{"formula": "rhombohedral CdZn4S4Se", "sg": "R3m", "xc": "Stillinger-Weber (force field)", "unit cell volume (hexagonal axes) [Å³]": 637.3, "number of formula units Z": 3}
{"formula": "Sc2RuPd", "sg": "P4/mmm", "xc": "PBEsol", "unit cell volume [Å³]": 66.20, "number of atoms in the cell": 4}
{"formula": "orthorhombic Y2Pt2Cu", "sg": "Immm", "xc": "r2SCAN", "unit cell volume (Z = 2) [Å³]": 200.8}
{"formula": "cubic Cu13Ge3MoS16", "sg": "P-43n", "xc": "r2SCAN", "unit cell volume [Å³]": 1174, "number of atoms in the cell": 66}
{"formula": "tetragonal Sn2MoO6", "sg": "P4_2/mnm", "xc": "r²SCAN+U", "unit cell volume [Å³]": 214.9, "number of atoms in the cell": 18, "volume per atom [Å³]": 11.94}
{"formula": "InBF4", "sg": "I41/amd", "xc": "r²SCAN+rVV10", "unit cell volume [Å³]": 386.9, "number of atoms in the cell": 24}
{"formula": "hexagonal LiHgSn", "sg": "P6_3/mmc", "xc": "MACE-MPA-0 (machine-learned potential)", "unit cell volume (Z = 2) [Å³]": 136.6}
{"formula": "Ge5Sn", "sg": "I-4m2", "xc": "GFN1-xTB (tight binding)", "unit cell volume (12 atoms) [Å³]": 306.1, "volume per atom [Å³]": 25.51}
{"formula": "Pb15VS48", "sg": "P1", "xc": "r²SCAN+rVV10", "unit cell volume [Å³]": 1656, "number of formula units Z": 1}
{"formula": "tetragonal Mg3NbIr4", "sg": "P4/mmm", "xc": "BEEF-vdW", "unit cell volume (Z = 1) [Å³]": 124.0}
{"formula": "KSrNbTcO6", "sg": "P4/nmm", "xc": "r2SCAN", "unit cell volume (20 atoms) [Å³]": 252.0}
{"formula": "rhombohedral Sc4S3", "sg": "R-3m", "xc": "r2SCAN", "unit cell volume (hexagonal axes) [Å³]": 398.2, "number of formula units Z": 3}